Mn3O2S [C2221] | DFT (PBE) | unit cell volume (Z = 4): 351.4 Å³
Sc3AlInN5 [Imm2] | DFT (PBEsol) | volume of the conventional unit cell: 219.1 Å³ | number of atoms in the cell: 20
MnAl₂Sn [P4/nmm, tetragonal] | DFT (r2SCAN) | cell volume (80 atoms): 1448 Å³
AgZnBr3 [C222] | r²SCAN+rVV10 | volume of the conventional unit cell (Z = 4): 573.6 Å³
MgSe [Cmc2₁, orthorhombic] | PBE+D3 | unit cell volume: 211.8 Å³ | number of formula units Z: 4
Na₄TeO₅ [I4, tetragonal] | r²SCAN+rVV10 | volume of the conventional unit cell (20 atoms): 247.4 Å³
CaNi₂P₄ [I4/mmm, tetragonal] | DFT (r2SCAN) | volume of the unit cell: 228.7 Å³ | number of atoms in the cell: 14
CdPO₃ [P3̄1m, trigonal] | vdW-DF3-opt2 | conventional cell volume (10 atoms): 140.6 Å³ | volume per atom: 14.06 Å³
CuO₂ [P4₂/mnm, tetragonal] | DFT (r2SCAN) | unit-cell volume (6 atoms): 55.56 Å³ | volume per atom: 9.260 Å³
Li2NbTaO6 [R3] | DFT (LDA) | cell volume (hexagonal axes, 30 atoms): 319.3 Å³
WPt₂Te₆ [C2/m, monoclinic] | DFT (PBEsol) | unit cell volume: 450.1 Å³ | number of atoms in the cell: 18
La8As4SbP3 [I4/mmm] | PET-MAD-S 1.6 (machine-learned potential) | unit cell volume: 932.7 Å³ | number of atoms in the cell: 32
β-Ge₃N₄ | PET-OMat-S+D3(BJ) (machine-learned potential) | volume of the unit cell: 174.9 Å³ | number of formula units Z: 2 | volume per atom: 12.49 Å³
CaGa2 [P63/mmc] | DFT (r2SCAN) | conventional cell volume: 125.9 Å³ | number of atoms in the cell: 6
W₃Ge [P4/mmm, tetragonal] | PET-OMAD-S (machine-learned potential) | cell volume: 61.19 Å³ | number of formula units Z: 1
MgCrMoO₄ [Imm2, orthorhombic] | hybrid DFT (HSE06) | cell volume: 304.4 Å³ | number of atoms in the cell: 28 | volume per atom: 10.87 Å³